Computed values

* cubic MgPd(110)/InSe(0001) [P6_3/mmc] contact: r2SCAN+rVV10 with HSE06 band edges (remark: this method failed a lab check: a barrier's change between two metals on one substrate) electron Schottky barrier 0.00 eV, hole Schottky barrier 1.12 eV
* TaS2/ML antimonene junction: r2SCAN+rVV10 with HSE06 band edges (remark: this method failed a lab check: a barrier's change between two contacts, against spectra) electron Schottky barrier 1.64 eV, hole Schottky barrier -0.175 eV
* Eu/BP(110) Schottky junction: r2SCAN with HSE06 band edges (remark: this method failed a lab check: a barrier's change between two contacts on one III–V crystal; this method failed a lab check: a barrier's change between two nitrides or other such compounds on Si or Ge) electron Schottky barrier 1.14 eV, hole Schottky barrier 0.808 eV
* Sb on 4H-SiC(000-1): r2SCAN with HSE06 band edges (remark: this method failed its lab check) electron Schottky barrier 1.97 eV, hole Schottky barrier 1.17 eV
* orthorhombic Y4C5(010)/cubic C(111) contact: r2SCAN+rVV10 with HSE06 band edges (remark: this method failed a lab check: a barrier's change between two metals on one substrate) electron Schottky barrier 3.95 eV, hole Schottky barrier 1.35 eV
* Nb3Ga/4H-SiC(000-1) Schottky junction: r2SCAN with HSE06 band edges (remark: this method failed its lab check) electron Schottky barrier 1.32 eV, hole Schottky barrier 1.82 eV
* cubic Yb(100)/tetragonal BaMoO4(112) contact, lattice match 2: r2SCAN+rVV10 with HSE06 band edges (remark: this method failed a lab check: a barrier's change between two metals on one substrate) electron Schottky barrier 0.645 eV, hole Schottky barrier 4.88 eV
* Pt(111)/SnO2(101) stack: r2SCAN+rVV10 with HSE06 band edges electron Schottky barrier 0.491 eV
* cubic Au(111)/cubic Th3P4(110) contact, lattice match 2: r2SCAN+rVV10 with HSE06 band edges (remark: this method failed a lab check: a barrier's change between two metals on one substrate) electron Schottky barrier -0.143 eV, hole Schottky barrier 0.689 eV
* V3Si/CdSe(000-1) Schottky junction: r2SCAN with HSE06 band edges (remark: this method failed a lab check: a barrier's change between two contacts on one III–V crystal; this method failed a lab check: a barrier's change between two nitrides or other such compounds on Si or Ge) electron Schottky barrier 0.02 eV, hole Schottky barrier 1.40 eV
* hexagonal Ti2AlN(0001)/monoclinic Sb2AsS2(20-1) contact: r2SCAN+rVV10 with HSE06 band edges (remark: this method failed a lab check: a barrier's change between two metals on one substrate) electron Schottky barrier 0.179 eV, hole Schottky barrier 0.427 eV
* Bi/Ge(100) Schottky junction: r2SCAN with HSE06 band edges electron Schottky barrier 0.475 eV, hole Schottky barrier 0.177 eV